trigonal NbAlC2 in P3m1 | DFT-PBE | unit cell volume (Z = 1) 50.02 Å³ | volume per atom 12.51 Å³
cubic Co6Y12Li in Im-3 | DFT-r2SCAN | cell volume V (38 atoms) 936.3 Å³
cubic VTi3Li2O8 in P4332 | PET-OMat-S (machine-learned potential) (remark: not the ground state) | volume of the unit cell (Z = 4) 608.0 Å³
hexagonal GaAuZr in P63/mmc | DFT-HSE06 | unit-cell volume 109.1 Å³ | number of formula units Z 2 | volume per atom 18.18 Å³
defect chalcopyrite Al2HgSe4 | DFT-PBE | unit cell volume (14 atoms) 377.4 Å³
tetragonal ZrHf5Sc2N8 in I4/mmm | DFT-PBEsol | unit cell volume 362.1 Å³ | number of formula units Z 2
tetragonal GaNaSe2 in I4/mcm | DFT-PBEsol | cell volume V 359.7 Å³ | number of atoms in the cell 16
Al5As2Bi3 in R3m | DFT-PBEsol | volume of the unit cell (hexagonal axes) 843.3 Å³ | number of atoms in the cell 30